Calculated properties

crystal  case  method  remark  surface energy σ [J m-2]
orthorhombic palladium monosilicide(110)  slab thickness = 4.4 Å  rev-vdW-DF2  doubtful: it includes the strain energy of another functional's geometry  1.8